Cs2RbInP2 (Ibam), interstitial P by r2SCAN+rVV10 with HSE06 band edges → number of unpaired electrons per defect of charge +2 1, number of unpaired electrons per defect of charge +1 0.00, number of unpaired electrons per defect of charge 0 1, number of unpaired electrons per defect of charge -1 0.00